Simulation summary

When Ba2N (P-3m1) is calculated with r²SCAN+rVV10, the interband ε2 (0.5 eV) is 2.6, the interband ε2 (0.75 eV) is 8.3, the interband ε2 (1 eV) is 3.9, the interband ε2 (1.25 eV) is 1.9, the interband ε2 (1.5 eV) is 1.7 and the interband ε2 (2 eV) is 4.6.
We ran r²SCAN on PaOsSn (P-62m) and found that its interband ε2 (3 eV) is 22 and its interband ε2 (5 eV) is 13.
When Sb2 Si1 Zr1 (Pm) is calculated with r²SCAN, the interband ε2 (3 eV) is 27 and the interband ε2 (5 eV) is 13.
We ran r²SCAN on Al3 Ca2 Ge1 (R-3m) and found that its interband ε2 (0.5 eV) is 44, its interband ε2 (0.75 eV) is 45, its interband ε2 (1 eV) is 33, its interband ε2 (1.25 eV) is 37, its interband ε2 (1.5 eV) is 37 and its interband ε2 (2 eV) is 19.
We ran r²SCAN on Ca3 In4 Mg7 (C2/m) and found that its interband ε2 (3 eV) is 9.5 and its interband ε2 (5 eV) is 3.1.
We ran r²SCAN+rVV10 on Cl7 Cs3 In2 (I4/mmm) and found that its interband ε2 (0.5 eV) is 0.32, its interband ε2 (0.75 eV) is 10, its interband ε2 (1 eV) is 0.03, its interband ε2 (1.25 eV) is 0.00, its interband ε2 (1.5 eV) is 0.00 and its interband ε2 (2 eV) is 0.00.
When Al2 Ba1 Sb2 (R-3m) is calculated with r²SCAN+rVV10, the interband ε2 (3 eV) is 17 and the interband ε2 (5 eV) is 8.1.
When Y3Mg3CuAgAl (P-6) is calculated with r²SCAN, the interband ε2 (3 eV) is 6.6 and the interband ε2 (5 eV) is 6.2.